First-principles data

| formula | space group | functional | result |
|---|---|---|---|
| triclinic C4NbTa2Ti | No. 2 | SevenNet-l3i5 (machine-learned potential) | unit cell volume 88.45 Å³; number of atoms in the cell 8; volume per atom 11.06 Å³ |
| monoclinic ordered HgTe0.375Se0.625 | No. 8 | rVV10 | unit cell volume (32 atoms) 1008 Å³ |
| delafossite AgO2Rh | No. 166 | SevenNet-l3i5 (machine-learned potential) | unit cell volume (hexagonal axes, Z = 3) 160.4 Å³ |
| trigonal AsIn6N4P | No. 156 | PBEsol | unit-cell volume 224.6 Å³; number of atoms in the cell 12 |
| orthorhombic La2PdRh2 | No. 71 | r2SCAN | cell volume V (Z = 2) 215.9 Å³ |
| trigonal ordered Al0.5Ga0.5N | No. 156 | PBEsol | cell volume 44.78 Å³; number of atoms in the cell 4 |
| tetragonal Li2MnSe4Sn | No. 82 | SevenNet-l3i5 (machine-learned potential) | unit-cell volume 418.8 Å³; number of formula units Z 2; volume per atom 26.17 Å³ |
| tetragonal Al2CoHf2Ir2Ni | No. 115 | PBEsol | unit-cell volume (8 atoms) 116.9 Å³ |
| cubic ordered Hf0.75Ti0.25O2 | No. 215 | MACE-MPA-0+D3(BJ) (machine-learned potential) | volume of the conventional unit cell (12 atoms) 128.5 Å³; volume per atom 10.71 Å³ |
| trigonal Mg6STe5 | No. 156 | r2SCAN | conventional cell volume (12 atoms) 380.5 Å³ |
| cubic AuCl3CsRb3 | No. 221 | r2SCAN+rVV10 | unit cell volume (8 atoms) 305.2 Å³ |
| monoclinic Pt3Sn4 | No. 12 | r2SCAN+SOC | unit cell volume (14 atoms) 291.7 Å³ |
| hexagonal Ba3GaIn2Mg3 | No. 189 | HSE06 | unit cell volume 296.4 Å³; number of atoms in the cell 9; volume per atom 32.94 Å³ |
| monoclinic Ge4HfSi4Ti2Zr | No. 5 | PBEsol | unit cell volume 378.3 Å³; number of formula units Z 2 |
| body-centered cubic Mo | - | PBEsol | cell volume V (2 atoms) 30.73 Å³ |
| YC3O6H3 | R3m | r2SCAN | volume of the conventional unit cell (hexagonal axes, 39 atoms) 368.4 Å³ |
| trigonal AsBi7Se4 | No. 156 | PBE+D3(BJ) | unit cell volume 349.5 Å³; number of atoms in the cell 12 |
| trigonal Cs3I9Sb2 | No. 164 | PBE0 | unit cell volume 678.9 Å³; number of formula units Z 1 |
| rock-salt CsCl | Fm-3m | LDA | unit-cell volume (8 atoms) 306.9 Å³ |
| cubic AuBa2S6Sc | No. 225 | BEEF-vdW | unit cell volume 988.7 Å³; number of formula units Z 4; volume per atom 24.72 Å³ |
| CdZnO2 | P-4m2 | LDA | unit-cell volume (4 atoms) 53.55 Å³ |
| orthorhombic Ni2Pd | No. 71 | PBEsol | volume of the unit cell (Z = 2) 71.39 Å³ |
| Ge2C | I-4m2 | r2SCAN | unit cell volume (Z = 4) 180.7 Å³ |
| tetragonal Cu4EuP3 | No. 123 | r2SCAN | conventional cell volume (8 atoms) 119.4 Å³ |
| tetragonal Al3K2 | No. 139 | r2SCAN | volume of the conventional unit cell (20 atoms) 602.7 Å³; volume per atom 30.13 Å³ |
| Ti2NbCu3 | P-6m2 | MACE-MPA-0 (machine-learned potential) | cell volume (6 atoms) 90.16 Å³ |
| Sn4Se3Te | R-3m | HISS | volume of the conventional unit cell (hexagonal axes, 24 atoms) 677.5 Å³ |
| NbMoGe2 | P3m1 | PET-OMat-S (machine-learned potential) | volume of the unit cell 133.6 Å³; number of formula units Z 2 |
| trigonal AsBr5Ca2Sn | No. 156 | r2SCAN+rVV10 | conventional cell volume (Z = 1) 288.6 Å³ |
| tetragonal AuRh | No. 141 | optPBE-vdW | cell volume V 130.0 Å³; number of atoms in the cell 8 |
| orthorhombic CaO3Sn | No. 62 | r2SCAN | cell volume V (20 atoms) 247.4 Å³ |
| bixbyite In2O3 | Ia-3 | r2SCAN+rVV10 | cell volume V 1041 Å³; number of atoms in the cell 80; volume per atom 13.01 Å³ |